- LaN2Ta (R-3m, #166): r2SCAN cell volume V (hexagonal axes) 161.2 Å³, number of formula units Z 3
- CoCs3FO3 (P2_1/m, #11): r²SCAN+rVV10 cell volume V (Z = 2) 373.3 Å³, volume per atom 23.33 Å³